[r²SCAN] CaEuCu2Sb2 (P-3m1): real permittivity ε′ at 633 nm = 23, Im(ε) at 633 nm = 16
[r²SCAN] ScZrGa2 (Amm2): shear modulus of elasticity = 63.4 GPa, Young's modulus = 158 GPa, Poisson's ratio = 0.24, ρ = 5.86 g/cm^3, bulk modulus under hydrostatic loading = 102 GPa, universal anisotropy = 0.91
[r²SCAN] CaScZn2 (P4/mmm): orbital-resolved DOS at EF for Ca 3d (eV⁻¹ per Ca atom) = 0.50, orbital-resolved DOS at EF for Sc 3d (eV⁻¹ per Sc atom) = 1.02, orbital-resolved DOS at EF for Zn 3d (eV⁻¹ per Zn atom) = 0.010
[r²SCAN] Sc8HfZr2 (No. 12): distance between the nearest scandium and zirconium atoms = 3.13 angstrom, distance between the nearest scandium and hafnium atoms = 3.17 angstrom, dNN(Sc–Sc) = 3.17 angstrom
[HSE] Si2ON2 (Cmc21), (010) surface, ending in 2 N over 2 Si, from the bulk band edges: conduction band minimum below the vacuum level = 1.23 eV
[r²SCAN+rVV10 shifted to the HSE06 gap] C10H13O11Pr (No. 2): long-wavelength limit of the optical refractive index n∞ = 1.71, optical permittivity ε_opt = 2.94, optical constant n at 589 nm = 1.75, double refraction at long wavelengths = 0.244, birefringence at a wavelength of 589 nm = 0.288, Abbe number = 24
[r²SCAN] Ti3CrIr2 (No. 123): resistivity × MFP, worst axis = 33.7 ×10⁻¹⁶ Ω m², transport spin polarisation = -26 %
[GW (G0W0 from PBE)] NaLiZnSeS (No. 8): calculated band-gap energy = 2.91 eV
[r²SCAN+rVV10] La6P2NSe3 (No. 12): unscreened free-electron (Drude) plasma energy = 3.50 eV, lowest of the three principal unscreened plasma energies = 3.09 eV, energy of the lowest-lying plasmon = 1.57 eV, energy width of the transparent range above the plasmon = 0.53 eV, solar absorptance αs (opaque) = 61 %, T_lum (film thickness 10 nm) = 75 %
[HSE] In2SnTeO8 (No. 65): maximum distance from Sn to its first-shell neighbors = 2.143 angstrom
[r²SCAN] Mg2AgGa (No. 123): resistivity × MFP, worst axis = 9.96 ×10⁻¹⁶ Ω m²
[LDA] Ta3B2 (No. 127): near-Fermi-level density of states (DOS, window half-width ≈ 0.4 eV) = 0.292 states/eV per atom